HfNbSnTi in P4mm / PBEsol+DMFT / coefficient of the T-linear term in the electronic heat capacity 7.648 mJ/(mol K²)
CaLaMg14 in P-6m2 / r²SCAN / distance to the convex hull 100 meV atom⁻¹ / atomization energy per atom 1.85 eV per atom / density of states at the Fermi energy 0.41 per eV per atom / band-structure Sommerfeld coefficient γ_band 15.5 mJ/(mol K²) / crystal density 2.14 g/cc
NbTe8Ti4 in Cm, double counting: fixed, bands: pbesol, kelvin: 600 / PBEsol+DMFT at 600 K with a fixed double counting / magnetic-ion PDOS normalized to the total DOS at the poorer DMFT gap edge (0 when the gap is absent or determined by a wide band) 0.00 % / electronic heat capacity coefficient by DMFT 26.1 mJ/(mol K²)
LiNi in R-3m, constrained to the MgNi lattice / PBEsol+DMFT / coefficient of the T-linear term in the electronic heat capacity 22.92 mJ/(mol K²)
amorphous GeO2-doped HfO2 (5 mol% GeO2) / r2SCAN+rVV10 (remark: a learned potential made the glass) / phonon entropy Sph (T = 300 K) 2.43 k_B per atom / ZPVE 68.1 meV atom⁻¹
ordered CuIn0.5Ga1.5 in P-4m2 / r²SCAN / distance to the convex hull 33 meV atom⁻¹ / atomization energy per atom 3.18 eV per atom / density of states at the Fermi energy 0.29 per eV per atom / band-structure Sommerfeld coefficient γ_band 2.07 mJ/(mol K²) / crystal density 7.28 g/cc
TiGa2 in I41/amd / r²SCAN / distance to the convex hull 0.0 meV atom⁻¹ / atomization energy per atom 3.94 eV per atom / density of states at the Fermi energy 0.31 per eV per atom / band-structure Sommerfeld coefficient γ_band 2.19 mJ/(mol K²) / crystal density 6.74 g/cc
Co4Si in I4/m / PBEsol+DMFT / coefficient of the T-linear term in the electronic heat capacity 35.455 mJ/(mol K²)
GeSSe2Th4 in P2/m / r2SCAN+rVV10 / distance to the convex hull 8 meV atom⁻¹ / atomization energy per atom 6.40 eV per atom / density of states at the Fermi energy 0.65 per eV per atom / band-structure Sommerfeld coefficient γ_band 12.32 mJ/(mol K²) / crystal density 9.54 g/cc / ΔHf (incl. SOC) -1.647 eV per atom
paralaurionite (ClHOPb) / r2SCAN+rVV10 / heat capacity at constant volume (50 K) 30.4 J/(mol K) / heat capacity at constant volume (100 K) 50.0 J/(mol K) / heat capacity at constant volume (200 K) 68.8 J/(mol K) / heat capacity at constant volume (298 K) 77.6 J/(mol K) / heat capacity at constant volume (600 K) 87.2 J/(mol K) / heat capacity at constant volume (1000 K) 90.8 J/(mol K)
CrGa5Zr in P4/mmm / r²SCAN / distance to the convex hull 52 meV atom⁻¹ / atomization energy per atom 3.63 eV per atom / density of states at the Fermi energy 0.31 per eV per atom / band-structure Sommerfeld coefficient γ_band 5.18 mJ/(mol K²) / crystal density 6.92 g/cc
a-S53As29Ga18 / r2SCAN+rVV10 (remark: a learned potential made the glass) / phonon entropy Sph (T = 300 K) 3.93 k_B per atom / ZPVE 37.8 meV atom⁻¹
GeHf2Ir in P2_1/m / r²SCAN / distance to the convex hull 24 meV atom⁻¹ / atomization energy per atom 6.81 eV per atom / density of states at the Fermi energy 0.66 per eV per atom / band-structure Sommerfeld coefficient γ_band 6.20 mJ/(mol K²) / crystal density 13.77 g/cc / ΔHf (incl. SOC) -0.887 eV per atom
TaFePd6 in P4/mmm / r²SCAN / distance to the convex hull 0.0 meV atom⁻¹ / atomization energy per atom 5.00 eV per atom / density of states at the Fermi energy 0.35 per eV per atom / band-structure Sommerfeld coefficient γ_band 6.64 mJ/(mol K²) / crystal density 12.28 g/cc / ΔHf (incl. SOC) -0.346 eV per atom
PtTiZn2 in F-43m / r²SCAN / distance to the convex hull 10 meV atom⁻¹ / atomization energy per atom 3.93 eV per atom / density of states at the Fermi energy 0.38 per eV per atom / band-structure Sommerfeld coefficient γ_band 3.60 mJ/(mol K²) / crystal density 10.67 g/cc / ΔHf (incl. SOC) -0.593 eV per atom
Al7Ti in Fm-3m / r²SCAN / distance to the convex hull 70 meV atom⁻¹ / atomization energy per atom 3.88 eV per atom / density of states at the Fermi energy 0.61 per eV per atom / band-structure Sommerfeld coefficient γ_band 11.60 mJ/(mol K²) / crystal density 3.10 g/cc
GaNb2Ti in Ama2 / a learned potential, harmonic, at constant volume, without any electrons' part, on a structure that the potential relaxed and DFT didn't / constant-volume heat capacity CV at 298 K (MLIP, harmonic approximation) 94.8 J/(mol K)
TaH in Cccm / PET-OMAD-S (machine-learned potential) / lowest Γ-point phonon frequency excluding acoustic modes (imaginary reported as negative) 96.40 1/cm / isotropically averaged linear thermal expansion coefficient (TEC) at 300 K 6.287 ppm/K / Grüneisen parameter at 300 K 1.916 / Cp at 300 K 26.14 J/(mol K) / S at 298.15 K 42.28 J/(mol K)
TiAsSe4 in C2/m / r2SCAN+rVV10 / distance to the convex hull 73 meV atom⁻¹ / atomization energy per atom 3.77 eV per atom / density of states at the Fermi energy 0.46 per eV per atom / band-structure Sommerfeld coefficient γ_band 6.54 mJ/(mol K²) / crystal density 5.30 g/cc
In2IrO6 in P4_2/mnm / r²SCAN / heat capacity at constant volume (50 K) 28.8 J/(mol K) / heat capacity at constant volume (100 K) 72.9 J/(mol K) / heat capacity at constant volume (200 K) 135.9 J/(mol K) / heat capacity at constant volume (298 K) 171.0 J/(mol K) / heat capacity at constant volume (600 K) 207.9 J/(mol K) / heat capacity at constant volume (1000 K) 217.8 J/(mol K)
Fe4GaSc5 in P4/mmm / PBEsol+DMFT / coefficient of the T-linear term in the electronic heat capacity 85.03 mJ/(mol K²)
Mg12Y in I4/mmm / r²SCAN / distance to the convex hull 7 meV atom⁻¹ / atomization energy per atom 1.92 eV per atom / density of states at the Fermi energy 0.38 per eV per atom / band-structure Sommerfeld coefficient γ_band 11.6 mJ/(mol K²) / crystal density 2.06 g/cc
InO3Sb in P4_1 / PET-OMat, harmonic, on a structure that the potential relaxed and DFT didn't / MLIP ratio of the top to the bottom of the first phonon gap (1 if gapless) 1.05 / ZPE (MLIP) 53.4 meV atom⁻¹ / MLIP vibrational entropy S_vib at 298 K 124.5 J/(mol K)
Br5Ce4Re in C2/m / r2SCAN+U / distance to the convex hull 0.0 meV atom⁻¹ / density of states at the Fermi energy 0.34 per eV per atom / band-structure Sommerfeld coefficient γ_band 8.1 mJ/(mol K²) / crystal density 5.48 g/cc / density of states at the Fermi energy including spin-orbit interaction 0.39 per eV per atom
CFNSSn in Pnma / r2SCAN+rVV10 / heat capacity at constant volume (50 K) 37.0 J/(mol K) / heat capacity at constant volume (100 K) 64.0 J/(mol K) / heat capacity at constant volume (200 K) 89.0 J/(mol K) / heat capacity at constant volume (298 K) 100.0 J/(mol K) / heat capacity at constant volume (600 K) 112.5 J/(mol K) / heat capacity at constant volume (1000 K) 118.5 J/(mol K)
BaMgB2O5 in P21/c / r²SCAN / vibrational entropy at 50 K 12.6 J/(mol K) / vibrational entropy at 100 K 42.3 J/(mol K) / vibrational entropy at 200 K 102.6 J/(mol K) / vibrational entropy at 298 K 153.0 J/(mol K) / vibrational entropy at 600 K 270.0 J/(mol K) / vibrational entropy at 1000 K 372.6 J/(mol K)
HoMoO6Sr2 in P2_1/c / r2SCAN+U / heat capacity at constant volume (50 K) 43 J/(mol K) / heat capacity at constant volume (100 K) 103 J/(mol K) / heat capacity at constant volume (200 K) 172 J/(mol K) / heat capacity at constant volume (298 K) 205 J/(mol K) / heat capacity at constant volume (600 K) 236 J/(mol K) / heat capacity at constant volume (1000 K) 244 J/(mol K)
Mn2Ta9S6 in P-62m / r²SCAN / distance to the convex hull 35 meV atom⁻¹ / atomization energy per atom 6.40 eV per atom / density of states at the Fermi energy 0.52 per eV per atom / band-structure Sommerfeld coefficient γ_band 21.1 mJ/(mol K²) / crystal density 10.47 g/cc / ΔHf (incl. SOC) -0.764 eV per atom
Au10CaPd2 in Fmmm / r²SCAN / distance to the convex hull 35 meV atom⁻¹ / atomization energy per atom 3.65 eV per atom / density of states at the Fermi energy 0.29 per eV per atom / band-structure Sommerfeld coefficient γ_band 9.0 mJ/(mol K²) / crystal density 15.18 g/cc / ΔHf (incl. SOC) -0.226 eV per atom
FeNi6Pt in P4/mmm / r²SCAN / distance to the convex hull 37 meV atom⁻¹ / atomization energy per atom 4.87 eV per atom / density of states at the Fermi energy 1.01 per eV per atom / band-structure Sommerfeld coefficient γ_band 19.12 mJ/(mol K²) / crystal density 11 g/cc / ΔHf (incl. SOC) -0.084 eV per atom
LaScMg2Ag4 in R-3m / r²SCAN / distance to the convex hull 25 meV atom⁻¹ / atomization energy per atom 3.10 eV per atom / density of states at the Fermi energy 0.78 per eV per atom / band-structure Sommerfeld coefficient γ_band 14.64 mJ/(mol K²) / crystal density 6.41 g/cc
Cu2La3Te7 in Ama2 / r2SCAN+rVV10 / distance to the convex hull 46 meV atom⁻¹ / atomization energy per atom 4.41 eV per atom / density of states at the Fermi energy 0.07 per eV per atom / band-structure Sommerfeld coefficient γ_band 2.0 mJ/(mol K²) / crystal density 6.44 g/cc / ΔHf (incl. SOC) -1.196 eV per atom